{"compound": "TiIrAl2", "space_group": "I-4m2", "method": "r2SCAN", "frequency of the lowest Γ-point optical mode (negative values denote imaginary frequencies) [cm^-1]": 140.7}
{"compound": "ScICl4", "space_group": "C2/c", "method": "r²SCAN+rVV10", "density [g/cm^3]": 2.89, "energy above the lowest-energy combination of other phases [meV per atom]": 41, "atomization energy per atom [eV/atom]": 3.54}
{"compound": "rutile iron(II) fluoride", "space_group": "P42/mnm", "system": "start: HSE06", "method": "G0W0@HSE06", "HSE06+G0W0 band gap [eV]": 5.45, "smallest same-spin direct gap from G0W0 on top of HSE06 [eV]": 5.69, "spin splitting of the conduction band edge (HSE06+G0W0) [eV]": 0.00, "exchange splitting of the valence band maximum from G0W0 on top of HSE06 [eV]": 0.00}
{"compound": "SrScAs", "space_group": "I4/mmm", "method": "r²SCAN+rVV10", "maximum local magnetic moment [Bohr magnetons]": 0.46, "magnetic polarization J [T]": 0.12, "magnitude of the spin polarisation P at the Fermi energy [%]": 56, "magnetic energy difference ΔE = E_other − E_FM (lowest-energy other order) [meV per magnetic atom]": 4.7}
{"compound": "VCuZn2Ga2", "space_group": "C2/m", "method": "r2SCAN", "density [g/cm^3]": 7.49, "energy above the lowest-energy combination of other phases [meV per atom]": 172, "atomization energy per atom [eV/atom]": 2.89, "D(E_F) [per eV per atom]": 0.33}
{"compound": "TaCo", "space_group": "Pm-3m", "method": "r2SCAN", "E_f [eV/atom]": -0.2}
{"compound": "phosphorus-doped ZnTe with a dopant concentration of 10^20.15 cm⁻³, annealed at 450 °C after growth at 1000 °C, an anion share of 0.2 and a hydrogen partial pressure of 10^−1 bar", "method": "VASP (PBEsol)", "log10 of the hole concentration in cm⁻³": 20.15, "log₁₀ of the solute saturation concentration in cm⁻³": 20.35, "dopant supersaturation [eV]": -0.120}
{"compound": "TiMo3", "space_group": "P4/mmm", "method": "PBEsol", "density of states within about 0.2 eV of the Fermi energy [states/eV per atom]": 0.764, "average Fermi velocity [10⁵ m/s]": 5.685, "G_VRH [GPa]": 80.33, "modulus of elasticity (Hill average) [GPa]": 216.5, "C11 [GPa]": 334.9, "C12 [GPa]": 217.1}
{"compound": "Ar2Hg", "space_group": "P-3m1", "method": "r²SCAN+rVV10", "density [g/cm^3]": 4.69, "energy above the lowest-energy combination of other phases [meV per atom]": 97, "atomization energy per atom [eV/atom]": 0.22}
{"compound": "C15 TaV2", "space_group": "Fd-3m", "system": "(111) surface", "method": "r2SCAN", "surface formation energy [J m-2]": 2.9}
{"compound": "beta-cadmium metaphosphate", "lab value": "density 3.88 g/cm³ (orthorhombic, X-ray diffraction)", "method": "r2SCAN", "density [g/cm^3]": 3.83, "energy above the lowest-energy combination of other phases [meV per atom]": 19, "atomization energy per atom [eV/atom]": 4.92}
{"compound": "SnZnTe2", "system": "sheet, two layers, turned 180°, Te over Te", "method": "HSEsol", "calculated E_g (direct) [eV]": 1.057}
{"compound": "face-centered cubic zirconium", "method": "SCAN", "density of states within about 0.2 eV of the Fermi energy [states/eV per atom]": 1.437, "average Fermi velocity [10⁵ m/s]": 4.960}
{"compound": "NaCo2O4", "space_group": "Pmmn", "system": "double counting: following, kelvin: 600", "method": "PBEsol+DMFT at 600 K", "DMFT magnetic-ion character of the band-edge states (lesser of the two edge values, 0 if there is no gap or a broad band defines it) [%]": 0.0}
{"compound": "ScTeBr", "space_group": "Pmmn", "method": "r²SCAN+rVV10", "E_f [eV/atom]": -1.6}
{"compound": "MoMnOsGa", "space_group": "I-4m2", "method": "r2SCAN", "bulk modulus K [GPa]": 214}
{"compound": "BaMnO2", "space_group": "C2/c", "method": "r²SCAN+U", "density [g/cm^3]": 5.44, "energy above the lowest-energy combination of other phases [meV per atom]": 62}
{"compound": "barium calcium tungstate", "space_group": "I4/m", "method": "PBEsol", "remark": "doubtful", "hole effective mass (harmonic mean over directions) [m0]": 7.191}
{"compound": "NaBa3Ge4", "space_group": "Pmm2", "method": "r2SCAN", "density [g/cm^3]": 4.77, "energy above the lowest-energy combination of other phases [meV per atom]": 44, "atomization energy per atom [eV/atom]": 3.42, "D(E_F) [per eV per atom]": 0.31}
{"compound": "Rh2ZnIn", "space_group": "Fm-3m", "method": "r2SCAN", "magnetic moment per atom [μB per atom]": 0.0}
{"compound": "Li7N2Cl", "space_group": "R-3m", "method": "r²SCANh", "calculated energy band gap [eV]": 2.5}
{"compound": "aluminum antimonide", "lab value": "electron mass 0.3 m_e (optical)", "method": "PBEsol", "CBM effective mass [m0]": 0.34}
{"compound": "CePtBi", "space_group": "P63mc", "method": "r2SCAN", "density [g/cm^3]": 11.79, "energy above the lowest-energy combination of other phases [meV per atom]": 88, "atomization energy per atom [eV/atom]": 5.01, "D(E_F) [per eV per atom]": 0.01}
{"compound": "NiMo", "space_group": "Pm-3m", "method": "optB88-vdW", "density of states within about 0.2 eV of the Fermi energy [states/eV per atom]": 1.581}